Task: estimate the DFT (r2SCAN) result for ZnB2O4 [I-4, tetragonal] (temperature: 300).
Answer: phonon thermal conductivity along the c axis at 300 K from r2SCAN Boltzmann transport calculations 28.48 W m⁻¹ K⁻¹

Task: estimate the DFT (r2SCAN) result for Al<sub>2</sub>BeN<sub>4</sub>Si [I-4] (temperature: 300, grain: 20).
Answer: phonon thermal conductivity along the c axis at 300 K from r2SCAN Boltzmann transport calculations 123.28 W m⁻¹ K⁻¹

Q: What does r2SCAN+rVV10 give for AlCsSb<sub>4</sub> [Pnma] (temperature: 300)?
A: The phonon thermal conductivity along the c axis at 300 K from r2SCAN Boltzmann transport calculations is 0.73 W m⁻¹ K⁻¹.

Q: What does DFT (r2SCAN) give for CuScTe<sub>2</sub> [P3m1] (temperature: 300)?
A: The phonon thermal conductivity along the c axis at 300 K from r2SCAN Boltzmann transport calculations is 3.08 W m⁻¹ K⁻¹.

Q: What does DFT (r2SCAN) give for O<sub>4</sub>SnZr [Cmmm] (temperature: 300)?
A: The phonon thermal conductivity along the c axis at 300 K from r2SCAN Boltzmann transport calculations is 39.65 W m⁻¹ K⁻¹.

Q: What does DFT (r2SCAN) give for kesterite-type copper zinc silicon selenide (temperature: 300)?
A: The phonon thermal conductivity along the c axis at 300 K from r2SCAN Boltzmann transport calculations is 5.15 W m⁻¹ K⁻¹.

Q: What does r2SCAN+rVV10 give for MgS<sub>5</sub>Zn<sub>4</sub> [I-4] (temperature: 300)?
A: The phonon thermal conductivity along the c axis at 300 K from r2SCAN Boltzmann transport calculations is 20.21 W m⁻¹ K⁻¹.

Q: What does DFT (r2SCAN) give for BeCN<sub>2</sub>Si<sub>2</sub> [I-4m2] (temperature: 300, grain: 20)?
A: The phonon thermal conductivity along the c axis at 300 K from r2SCAN Boltzmann transport calculations is 118.12 W m⁻¹ K⁻¹.